C2 Pt1 Rb2 (P3̄m1, no. 164), holes | HSE06+SOC | largest ratio of power factor to scattering time at room temperature 66 ×10¹⁰ W/(m K² s) | largest ratio of power factor to scattering time at 600 K 92 ×10¹⁰ W/(m K² s) | largest ratio of power factor to scattering time at 900 K 110 ×10¹⁰ W/(m K² s)
Ba1 O12 Sc2 Se4 (P1̄, no. 2) | DFT (r2SCAN) | Pugh's ratio B/G 1.89 | longitudinal sound velocity 4.24 km/s | shear-wave speed cs 2.36 km/s | average sound speed v_avg 2.63 km/s | ΘD 311 K | minimum lattice contribution to the thermal conductivity 0.79 W/(m·K)
Mg4 Se5 Zn1 (R3m, no. 160), holes | r2SCAN+SOC | Seebeck coefficient S at T = 900 K and doping concentration 1e+18 cm⁻³ 660 μV K⁻¹ | Seebeck coefficient S at T = 900 K and doping concentration 1e+19 cm⁻³ 463 μV K⁻¹ | Seebeck coefficient S at T = 900 K and doping concentration 1e+20 cm⁻³ 275 μV K⁻¹ | Seebeck coefficient S at T = 900 K and doping concentration 1e+21 cm⁻³ 139 μV K⁻¹
Ca8 Mg2 Ni1 (C2/m, no. 12) | DFT (r2SCAN) | modulus of rigidity 9.4 GPa | tensile modulus 24.7 GPa | lateral contraction ratio ν 0.32 | density ρ 1.90 g/cm^3 | bulk modulus under hydrostatic loading 22.6 GPa | elastic anisotropy (universal index) 0.97
B2 Mg2 Rh5 Sb1 (P4/mbm, no. 127) | DFT (r2SCAN) | Fermi-level DOS projected onto Rh 4d orbitals (per eV per Rh atom) 0.51 | Fermi-level DOS projected onto B 2p orbitals (per eV per B atom) 0.16 | Fermi-level DOS projected onto Sb 5s orbitals (per eV per Sb atom) 0.097 | Fermi-level DOS projected onto Sb 5p orbitals (per eV per Sb atom) 0.27
Ge1 S1 Se1 (P3m1, no. 156), at the lattice parameters of HfSSe | r2SCAN+D3(BJ) | softest optical mode frequency at q = 0 (negative if unstable) 17.08 cm-1
Ce4O4S3 (Pbam), at 300 K | DFT (r2SCAN) | κL along a in a single 100 nm grain 1.4 W/(m·K) | intragrain lattice thermal conductivity along b for a grain size of 100 nm 1.1 W/(m·K) | intragranular κ_lat along the c axis (grain size 100 nm) 2.1 W/(m·K)
I4̄2d AgGaS₂(110)/I4̄2d ZnGeP₂(110) | r2SCAN+rVV10 | ideal work of separation 0.89 J m-2 | minimum distance across the interface 2.11 angstrom | interface dipole Δ 0.07 eV
Co1 Ga1 Ni1 Zr1 (F4̄3m, no. 216) | DFT (r2SCAN) | Drude plasma frequency 3.32 eV | root-mean-square Fermi velocity 5.95 ×10⁵ m/s | ρ0λ product 27.6 ×10⁻¹⁶ Ω m² | current spin polarisation P 100 %
In2 S3 Se1 Zn1 (P1, no. 1), T/K = 600 | r2SCAN+rVV10 | frequency at 50% cumulative lattice thermal conductivity 37 cm-1 | frequency at 90% cumulative lattice thermal conductivity 66 cm-1
S1 Se1 Ta1 (P3̄m1, no. 164) | r2SCAN+rVV10 | magnetization M 0.25 Bohr magnetons per atom
antiperovskite Yb3SnO (Pm-3m) | DFT (r2SCAN) | bulk modulus B 70 GPa
P6/mmm SrPd₅(101̄0) on top of Fm3̄m MgO(100) | r2SCAN+rVV10 with HSE06 band edges (remark: this method failed a lab check: a barrier's change between two metals on one substrate) | ΦBn 4.34 eV | ΦBp 2.35 eV
Pt1 S8 Sn3 (R3̄m, no. 166), T/K = 600 | r2SCAN+rVV10 | κL along a in a single 100 nm grain 6.1 W/(m·K) | intragrain lattice thermal conductivity along b for a grain size of 100 nm 6.1 W/(m·K) | intragranular κ_lat along the c axis (grain size 100 nm) 0.62 W/(m·K)
Au2 Ge1 S2 Se2 Sr1 (C2, no. 5) | r2SCAN+rVV10 and r2SCAN | position of the strongest Raman peak 236 cm-1 | % of total integrated Raman intensity in the dominant peak 30 | differential Raman cross section per unit volume of the strongest line 4100 ×10⁻⁹ per cm per sr | spectrally integrated Raman efficiency (all bands) 14000 ×10⁻⁹ per cm per sr | directionally averaged high-frequency permittivity 6.76
alpha-MgH₂ | DFT (PBEsol) (remark: doubtful) | average linear thermal expansion coefficient at room temperature 3.893 ppm/K | linear thermal expansivity normal to the c-axis at room temperature 2.143 ppm/K | linear thermal expansion coefficient parallel to the c axis at room temperature 7.394 ppm/K | Grüneisen parameter at room temperature 0.298
F1 Se1 Y1 (P6₃/mmc, no. 194) | DFT (PBEsol) | directional harmonic mean hole mass ⟨1/mh*⟩⁻¹ 0.435 m_0
Ce1 Np1 Rb2 S6 (Fm3̄m, no. 225) | r2SCAN+rVV10 | me* 4.30 m_0
Al6P2AsSb3 (P3m1), neutral Al vacancy (next to 3 P and 1 Sb), 48-atom cell, from the pure elements | vdW-DF3-opt2 (remark: doubtful: it includes the strain energy of another functional's geometry) | energy of formation 3.14 eV
Hg1 Mg1 Te2 (I4̄2d, no. 122), temperature: 300 | r2SCAN+rVV10 | lattice thermal conductivity along the most conductive direction at room temperature (BTE, r2SCAN) 0.73 W/(m·K) | Tr(κL)/3 of the isotopically pure material at room temperature (BTE, r2SCAN functional) 0.70 W/(m·K) | four-phonon contribution to the total scattering rate of heat-carrying phonons at room temperature (BTE, r2SCAN) 34.0 % | mean free path above which phonons carry half of the heat at room temperature (Boltzmann transport, r²SCAN) 29.0 nm | a-axis lattice thermal conductivity at room temperature (r2SCAN, phonon BTE) 0.68 W/(m·K) | κL along b at room temperature (r2SCAN, phonon BTE) 0.68 W/(m·K)
Ga1 Ni2 Ru1 Sc4 (R3̄m, no. 166) | DFT (r2SCAN) | magnetization M 0.09 Bohr magnetons per atom
Pt5 Ta1 (C2/m, no. 12), -1.5% (001) biaxial strain | MACE-MPA-0 (machine-learned potential) | softest optical mode frequency at q = 0 (negative if unstable) 90.12 cm-1
CrNi14Si (P4/mmm) | r2SCAN+SOC | magnetic polarization J (spin only) 0.33 T
O4 Pt3 (Pm3̄n, no. 223) | DFT (r2SCAN) | calculated band gap with SOC 0.00 eV
Ca4Si2O7F2 (P21/c) | DFT (r2SCAN) | 1D u_rms(Ca) at 0 K 0.048 angstrom | 1D u_rms(Si) at 0 K 0.042 angstrom | 1D u_rms(O) at 0 K 0.061 angstrom | 1D u_rms(F) at 0 K 0.061 angstrom
Co2 Hf6 Pt1 (Immm, no. 71) | DFT (r2SCAN) | occupation n_5d per Hf atom 3.0 | occupied Hf 5d band center relative to the Fermi level -2.16 eV | occupation n_3d per Co atom 7.9 | occupied Co 3d band center relative to the Fermi level -2.21 eV | occupation n_5d per Pt atom 8.8 | occupied Pt 5d band center relative to the Fermi level -4.18 eV
O2 Zr1 (P4₂/nmc, no. 137), Ru interstitial | r2SCAN with HSE06 band edges (remark: further charges may be stable) | no. of unpaired electrons for defect charge +4 0.00 | no. of unpaired electrons for defect charge +3 1 | no. of unpaired electrons for defect charge +2 0.00 | no. of unpaired electrons for defect charge 0 0.00
perovskite SmScO₃ | revPBE+D3 | elastic constant C33 277 GPa | elastic constant C44 84.1 GPa | elastic constant C66 102 GPa
Cs1 Pt1 Rb1 Te2 (Imm2, no. 44) | r2SCAN+rVV10 | electron density-of-states effective mass 2.0 m_0 | Nc at room temperature 6.9e+19 cm⁻³ | E_CB2 − E_CB1 1.70 eV | effective hole mass 1.1 m_0 | hole DOS effective mass 1.5 m_0 | effective density of states in the valence band at room temperature 4.4e+19 cm⁻³
Cu2 Ga2 Se3 Te1 (C2, no. 5) | DFT (r2SCAN) | Frohlich constant for electrons 0.111 | Eb (electron polaron) 3.2 meV | conduction-band polaron mass 0.078 m_0 | Fröhlich coupling constant α for holes 0.244 | hole polaron stabilization energy 7.0 meV | averaged LO-phonon energy ELO 29 meV
La4 P9 Rh8 (Cmcm, no. 63) | DFT (r2SCAN) | Drude plasma frequency 1.88 eV | root-mean-square Fermi velocity 2.45 ×10⁵ m/s | ρ0λ product 37.9 ×10⁻¹⁶ Ω m² | min. plasma freq. 1.24 eV | largest principal plasma frequency 2.32 eV | resistivity scaling figure of merit ρλ for the best axis 25.8 ×10⁻¹⁶ Ω m²
Bi2Te3-type In₂Te₃, holes | r2SCAN+SOC (remark: The undoped crystal's own electrons and holes change the coefficient by 10 μV/K or more up to 10²¹ per cm³ at 300 K, up to 10²¹ at 600 K and up to 10²¹ at 900 K, and the second set's often at heavier doping and lower temperature too. Those values hang on the overlap, and on giving electrons and holes the same relaxation time. r2SCAN can close a real gap. HSE06 gives these bands no gap) | Seebeck coefficient S at T = 600 K and doping concentration 1e+18 cm⁻³ 5 μV K⁻¹ | Seebeck coefficient S at T = 600 K and doping concentration 1e+19 cm⁻³ 5 μV K⁻¹ | Seebeck coefficient S at T = 600 K and doping concentration 1e+20 cm⁻³ 5 μV K⁻¹